First-principles data

Formula; Space group; System; Functional; Remark; Result
hexagonal LaRu3Si2; P6/mmm; neutral Vac_Si, Si-rich limit; r²SCAN; -; "unrelaxed formation energy E_f 3.91 eV; total magnetic moment change ΔM 0.0 μ_B"
tetragonal SrCu2Te2; I4/mmm; under uniaxial strain of -1.2% in the [100] direction; PET-MAD-S 1.6+D3(BJ) (machine-learned potential); -; "strain energy Es 1.088 meV per atom; σ (uniaxial, tension positive) -1.249 GPa"
tetragonal Ti3Ge2; P4/mbm; -; r²SCAN; -; "average net Bader charge per Ti atom 1.08 e; average net Bader charge per Ge atom -1.62 e"
CaLa2Ni4In2; C2/m; -; r²SCAN; -; "unscreened free-electron (Drude) plasma energy 3.06 eV; minimum unscreened ħω_p over polarizations 2.35 eV; position of the lowest plasmon resonance 11.94 eV; plasmonic quality factor −ε1/ε2 at 633 nm 0.05; opaque-surface solar absorptance α_sol 42 %; fraction of daylight transmitted by a 10-nm-thick film 26 %"
orthorhombic Li4Sr3As2P2; Immm; -; r²SCAN; -; "As 4s electron count per atom (filled states) 1.7; As 4s-band center vs. VBM (occupied states) -9.87 eV; As 4p electron count per atom (filled states) 5.0; As 4p-band center vs. VBM (occupied states) -1.78 eV; P 3p electron count per atom (filled states) 4.4; P 3p-band center vs. VBM (occupied states) -2.65 eV"
monoclinic CuAs2F8; C2/m; -; r2SCAN+rVV10; -; net spin moment 0.00 Bohr magnetons per atom
trigonal LaPdSbO6; P312; Si_Sb; r2SCAN with HSE06 band edges; further charges may be stable; "acceptor level (0/-) above Ev 1.24 eV; acceptor level (0/-) below Ec 2.31 eV"
tetragonal SrSnO3; I4/mcm; (001) surface, ending in SrO over SnO2, from the bulk band edges; r²SCAN; -; surface electron affinity (EA) 1.89 eV
Lu2Ni2Al; Immm; -; r²SCAN; -; "elastic constant C44 28.2 GPa; elastic constant C55 42.9 GPa; elastic constant C66 69.4 GPa"
MnxSc1−xPd (x = 0.75); P4/mmm; random solid solution; r²SCAN; -; "mixing energy 34.3 meV per atom; symmetric Margules parameter W 0.366 eV per shared site; density ρ 8.52 g/cm3; deviation from Vegard's law, (V − V_Vegard)/V_Vegard -0.2 %"
orthorhombic K3EuSi3O8(OH)2; Pnma; -; r²SCAN; -; local magnetic moment on Eu 5.91 μ_B
tetragonal Y2Pd4Ga3Ge; P-4m2; -; r²SCAN; -; "elastic constant C11 145 GPa; elastic constant C12 92.2 GPa; elastic constant C13 111 GPa; elastic constant C33 157 GPa; elastic constant C44 45.5 GPa; elastic constant C66 28.5 GPa"
NaCl-type thorium nitride (311); -; -; DFT-LDA; -; surface energy 1.81 J/m^2
tetragonal NaLi2NpS4; I-4m2; -; r2SCAN shifted to the HSE06 gap; -; "computed absorption onset relative to the band gap 0.11 eV; photon energy at which the direct absorption coefficient reaches 10 μm⁻¹ 1.73 eV; direct absorption coefficient at 589 nm 20 per μm; ideal solar conversion efficiency of a 0.5 micron thick PV cell without phonon-assisted absorption 27.2 %"
tetragonal Hf3RhIr2; P4/mmm; -; r²SCAN; -; "volume-normalised absorption cross-section of a small spherical particle in water over 400–700 nm 19 μm²/μm³; volume-normalised absorption cross-section of a small spherical particle in water over 700–1350 nm 5.1 μm²/μm³"
cubic ZrPdAuGa; F-43m; -; r²SCAN; -; heat of formation -0.61 eV/atom
cubic TaCu3Po4 (111); P-43m; -; r2SCAN+rVV10; -; surface energy 0.56 J/m^2
cubic Nd4MgRu; F-43m; -; r²SCAN; -; "shear modulus 21.2 GPa; elastic modulus 55.7 GPa; Poisson's ratio 0.32; density ρ 6.65 g/cm3; hydrostatic bulk modulus 50.3 GPa; A^U 0.00"
Sr2PdAuAs2; P-6m2; -; r²SCAN; -; bulk modulus B 67 GPa
monoclinic dipotassium tetrabromozincate; P21; -; r2SCAN and r2SCAN+rVV10; -; maximum polar-mode LO frequency ωLO 240 cm^-1
cubic HfZrFeRh; F-43m; -; r2SCAN + SOC; -; "m_orb(Hf) for M ∥ a -0.016 μ_B; m_orb(Zr) for M ∥ a -0.015 μ_B; m_orb(Fe) for M ∥ a 0.022 μ_B; m_orb(Rh) for M ∥ a 0.025 μ_B"
orthorhombic KCu2SiS4; Pbcm; -; r²SCAN; -; heat of formation -0.73 eV/atom
cubic Ca6GeO8; Fm-3m; -; r²SCAN; -; constant-volume specific heat capacity at 298 K 0.687 kJ/(kg K)
monoclinic Nd2Ta2O7Cl2; C2/m; T/K = 600; r²SCAN; -; "third- to second-order force ratio F3/F2 in percent at classical thermal displacements 18; percent 4-phonon contribution to τ⁻¹ of heat-carrying phonons 9; percentage contribution of tunneling to thermal conductivity 15"